Calculated properties

| Compound | Space group | Method | Rate of change of the top mode's frequency with pressure [cm-1/GPa] | Grüneisen parameter of the highest-frequency mode | Minimum of −∂ln ωi/∂ln V over modes with ωi ≥ 50 cm-1 | B0 [GPa] |
|---|---|---|---|---|---|---|
| SnNbS₂ (tin niobium sulfide) | #194 | r²SCAN | 4.7 | 0.87 | 0.65 | 78 |